{"compound": "tetragonal Sc5Bi4Se", "space_group": "I4/m, #87", "method": "PET-OMAD-S (machine-learned potential)", "unit-cell volume [Å³]": 497.1, "number of formula units Z": 2}
{"compound": "monoclinic Lu2O3", "space_group": "C2/m, #12", "method": "r2SCAN+rVV10", "unit-cell volume (30 atoms) [Å³]": 381.6}